DFT results

When Ba₂Pd₅Zn₁₂ (space group R3̄m) is calculated with r²SCAN, the Ba-site Vzz is 6.81 ×10²¹ V/m², the Ba-site field-gradient asymmetry parameter is 0.00, the Ba NQCC (absolute value) is 38.9 MHz and the highest ν_NQR(Ba) is 19.4 MHz. When a F substitutional on Se in BaSe₃ (space group P4̄2₁m) (4e (0.19, 0.69, 0.48), under optimal growth conditions for forming this defect) is calculated with r2SCAN+rVV10 with HSE06 band edges, the E_form (EF at midgap) is 1.33 eV.